Computed values

1. Ba2Ni2ClF7 [No. 11], at 300 K: r2SCAN+U single-grain lattice thermal conductivity κl (a axis, 100 nm grain) 1.0 W m⁻¹ K⁻¹, intragranular κ_lat along the b axis (grain size 100 nm) 1.9 W m⁻¹ K⁻¹, single-grain lattice thermal conductivity κl (c axis, 100 nm grain) 1.3 W m⁻¹ K⁻¹
2. β-lead dioxide [No. 136], at 600 K: DFT-r2SCAN single-grain lattice thermal conductivity κl (a axis, 100 nm grain) 4.4 W m⁻¹ K⁻¹, intragranular κ_lat along the b axis (grain size 100 nm) 4.4 W m⁻¹ K⁻¹, single-grain lattice thermal conductivity κl (c axis, 100 nm grain) 5.2 W m⁻¹ K⁻¹
3. inverse spinel MgGa2O4 [Imma], at 600 K: DFT-r2SCAN single-grain lattice thermal conductivity κl (a axis, 100 nm grain) 8.0 W m⁻¹ K⁻¹, intragranular κ_lat along the b axis (grain size 100 nm) 7.4 W m⁻¹ K⁻¹, single-grain lattice thermal conductivity κl (c axis, 100 nm grain) 6.8 W m⁻¹ K⁻¹
4. MgCdSe2 [No. 156], at 300 K: r2SCAN+rVV10 single-grain lattice thermal conductivity κl (a axis, 100 nm grain) 4.6 W m⁻¹ K⁻¹, intragranular κ_lat along the b axis (grain size 100 nm) 4.6 W m⁻¹ K⁻¹, single-grain lattice thermal conductivity κl (c axis, 100 nm grain) 3.1 W m⁻¹ K⁻¹